Calculated properties

At the DFT-PBEsol level, RuLaSbO6 (P312, #149) shows a lowest optical phonon frequency at Γ (imaginary shown as negative) of 121.5 1/cm.
At the HSE12s level, Sc2AlN (P63/mmc) shows a lowest optical phonon frequency at Γ (imaginary shown as negative) of 91.10 1/cm.
According to DFT-PBEsol, ordered HgSe0.75Te0.25 (P3m1, #156) has a lowest optical phonon frequency at Γ (imaginary shown as negative) of 16.89 1/cm, an orientation-averaged phonon thermal conductivity at 300 K of 0.669 W/mK, a 300 K lattice thermal conductivity (LTC) transverse to the c axis of 0.639 W/mK, a phonon thermal conductivity along the c-axis at 300 K of 0.730 W/mK and an average κ_L at 300 K (isotopically pure) of 0.670 W/mK.
According to DFT-PBEsol, NiCu2Ba2O2Se2 (I4/mmm, #139) has a lowest optical phonon frequency at Γ (imaginary shown as negative) of 63.69 1/cm.
According to MACE-MPA-0+D3(BJ) (machine-learned potential), Bi2SO6 (C2/c) has a lowest optical phonon frequency at Γ (imaginary shown as negative) of 62.95 1/cm.
At the DFT-PBEsol level, CdAg2SiS2Se2 (Fmm2, #42) shows a lowest optical phonon frequency at Γ (imaginary shown as negative) of 28.90 1/cm.
At the DFT-r2SCAN level, HgCd2SeTe2 (Cm, #8) (under +3.38% shear between [001] and [010]) shows a lowest optical phonon frequency at Γ (imaginary shown as negative) of 25.35 1/cm.
According to DFT-PBEsol, carbon (C) (Fd-3m, #227) (under +3.38% shear between [001] and [110]) has a lowest optical phonon frequency at Γ (imaginary shown as negative) of 1262 1/cm, a one-third of the trace of the high-frequency dielectric tensor of 5.893 and a directionally averaged long-wavelength refractive index of 2.428. In the lab, unstrained C (diamond, Fd-3m) shows an electronic permittivity of 5.7 (from n squared) and a refractive index of 2.417 (white light).
At the DFT-r2SCAN level, Be2SnGeP4 (I-4) (-1.5% biaxial strain in the (001) plane, other dimensions held) shows a lowest optical phonon frequency at Γ (imaginary shown as negative) of 119.9 1/cm.
At the r2SCAN+D3(BJ)-ATM level, calcium magnesium oxide (CaMgO2) (Pmmn, #59) (under biaxial strain of +2.4% in the (001) plane) shows a lowest optical phonon frequency at Γ (imaginary shown as negative) of -82.07 1/cm, a one-third of the trace of the high-frequency dielectric tensor of 3.379 and a directionally averaged long-wavelength refractive index of 1.838.
According to MACE-MPA-0 (machine-learned potential), TiCr2 (Fd-3m) (+3% biaxial strain in the (001) plane, other dimensions held) has a lowest optical phonon frequency at Γ (imaginary shown as negative) of 146.1 1/cm.
According to DFT-r2SCAN, SnCuBaSb (Cmcm, #63) has a lowest optical phonon frequency at Γ (imaginary shown as negative) of 32.63 1/cm.
At the DFT-HSE06 level, ordered In0.75Ga0.25P0.75Sb0.25 (R3m, #160) shows a lowest optical phonon frequency at Γ (imaginary shown as negative) of 41.36 1/cm.
At the DFT-PBEsol level, MoTaN2 (P-6, #174) shows a lowest optical phonon frequency at Γ (imaginary shown as negative) of 139.7 1/cm, a phonon contribution to the basal-plane electrical resistivity at 300 K of 101.4 μΩ-cm, a c-axis electron-phonon resistivity at 300 K of 36.47 μΩ-cm, an electron-phonon coupling strength λ of 0.744 and an electronic mean free path ℓ at 300 K of 2.400 nm.
According to DFT-r2SCAN, ordered NaSe0.75S0.25 (P3m1, #156) has a lowest optical phonon frequency at Γ (imaginary shown as negative) of 46.81 1/cm.
According to HISS, NiMo (P4/nmm, #129) (in the unit cell of TaNi) has a lowest optical phonon frequency at Γ (imaginary shown as negative) of -244.7 1/cm.
According to SOGGA, AlZn2MgCa (I-4m2, #119) has a lowest optical phonon frequency at Γ (imaginary shown as negative) of 107.0 1/cm.
At the MACE-MPA-0+D3(BJ) (machine-learned potential) level, AuK5P2 (R-3m, #166) shows a lowest optical phonon frequency at Γ (imaginary shown as negative) of 54.40 1/cm.
According to DFT-r2SCAN, LaAuOSe (P4/nmm) has a lowest optical phonon frequency at Γ (imaginary shown as negative) of -74.94 1/cm.
According to DFT-PBEsol, AlNb (Fd-3m, #227) has a lowest optical phonon frequency at Γ (imaginary shown as negative) of 198.4 1/cm.
According to DFT (LDA), InPO4 (F-43m) has a lowest optical phonon frequency at Γ (imaginary shown as negative) of -116.4 1/cm, a one-third of the trace of the high-frequency dielectric tensor of 2.135, a directionally averaged long-wavelength refractive index of 1.461 and a birefringence (n_e − n_o) of 0.000. In the lab, InPO4 (orthorhombic, Cmcm) shows a refractive index of 1.623 (greatest principal value).
According to PET-OMAD-S+D3(BJ) (machine-learned potential), Be2Hg4TeSe5 (Cm) (-4.5% biaxial strain in the (001) plane) has a lowest optical phonon frequency at Γ (imaginary shown as negative) of 21.18 1/cm.
At the DFT-PBEsol level, Mg2Hg2Se3Te (R3m) (-2% biaxial strain in the (11-20) plane) shows a lowest optical phonon frequency at Γ (imaginary shown as negative) of 17.12 1/cm.
According to DFT-PBEsol, epsilon-InAu3 (under biaxial strain of -0.75% in the (001) plane) has a lowest optical phonon frequency at Γ (imaginary shown as negative) of 41.74 1/cm.
At the DFT-PBEsol level, Ti4Ta2C3 (P3m1, #156) shows a lowest optical phonon frequency at Γ (imaginary shown as negative) of -83.85 1/cm.
At the DFT-PBEsol level, 3C-silicon carbide (F-43m, #216) (under biaxial strain of +0.5% in the (110) plane) shows a lowest optical phonon frequency at Γ (imaginary shown as negative) of 774.9 1/cm.
According to DFT-HSE06, Sc4AsP2Te (Cmmm, #65) has a lowest optical phonon frequency at Γ (imaginary shown as negative) of 106.3 1/cm.
At the DFT-PBEsol level, SnMnSr2O6 (I4/m, #87) (in the unit cell of Sr2TiSnO6) shows a lowest optical phonon frequency at Γ (imaginary shown as negative) of -44.02 1/cm.
According to DFT-PBEsol, AuTa (Cmme, #67) has a lowest optical phonon frequency at Γ (imaginary shown as negative) of 45.80 1/cm.
According to DFT-r2SCAN, ordered Sc0.25In0.5Al0.25N (R-3m, #166) (at 8 GPa) has a lowest optical phonon frequency at Γ (imaginary shown as negative) of 103.1 1/cm, an orientation-averaged phonon thermal conductivity at 300 K of 10.92 W/mK, a 300 K lattice thermal conductivity (LTC) transverse to the c axis of 11.78 W/mK, a phonon thermal conductivity along the c-axis at 300 K of 9.211 W/mK and an average κ_L at 300 K (isotopically pure) of 10.93 W/mK.
At the rVV10 level, Se (C2/m) shows a lowest optical phonon frequency at Γ (imaginary shown as negative) of 62.57 1/cm.
According to DFT-PBEsol, TaSb4 (C2/c, #15) has a lowest optical phonon frequency at Γ (imaginary shown as negative) of 49.00 1/cm.